When Ge2Si3 (R-3m) is calculated with Tersoff (force field), the unit cell volume (hexagonal axes) is 630.6 Å³ and the number of formula units Z is 6.
When AgGe2P3 (Imm2) is calculated with HSE06+D3, the unit cell volume (12 atoms) is 240.8 Å³ and the volume per atom is 20.07 Å³.
When scheelite-type calcium molybdate is calculated with r2SCAN, the unit cell volume (24 atoms) is 312.4 Å³ and the volume per atom is 13.02 Å³.
We ran BEEF-vdW on double perovskite Cs$_{2}$NaInBr$_{6}$ and found that its unit cell volume is 1502 Å³, its number of formula units Z is 4 and its volume per atom is 37.55 Å³.
We ran r2SCAN+rVV10 on Li2CaZrCl8 (P-1) and found that its unit cell volume (12 atoms) is 299.2 Å³.
When Ag$_{2}$HgSiSeTe$_{3}$ (P1) is calculated with r2SCAN, the unit cell volume is 489.5 Å³ and the number of formula units Z is 2.
We ran PBE+U on cubic zinc hexafluorozirconate and found that its unit cell volume is 533.1 Å³ and its number of atoms in the cell is 32.
When Cr$_{3}$Rh$_{13}$ (Amm2) is calculated with r2SCAN (remark: doubtful), the unit cell volume is 437.1 Å³, the number of formula units Z is 2 and the volume per atom is 13.66 Å³.
We ran r2SCAN+rVV10 on Np(HPO$_{3}$)$_{2}$ (C2/m) and found that its unit cell volume is 295.9 Å³ and its number of atoms in the cell is 22.
We ran HSE06 on Ca2Ti2SnO8 (C2/m) and found that its unit cell volume (Z = 2) is 334.2 Å³.
When Al$_{2}$NP (R3m) is calculated with PBEsol, the unit cell volume (hexagonal axes, Z = 3) is 179.4 Å³.
When FeCo2Ni (I4/mmm) is calculated with BLYP, the unit cell volume (8 atoms) is 92.94 Å³.
When defect chalcopyrite CdAl$_{2}$Te$_{4}$ is calculated with HSE06+D3, the unit cell volume (14 atoms) is 429.5 Å³.
When Zn2SiO4 (I-42m) is calculated with r2SCAN, the unit cell volume is 171.9 Å³ and the number of atoms in the cell is 14.
We ran r2SCAN on In$_{5}$As$_{2}$Sb$_{3}$ (Imm2) and found that its unit cell volume is 648.2 Å³, its number of formula units Z is 2 and its volume per atom is 32.41 Å³.
When BaAg6In6 (Immm) is calculated with r2SCAN, the unit cell volume (26 atoms) is 572.5 Å³ and the volume per atom is 22.02 Å³.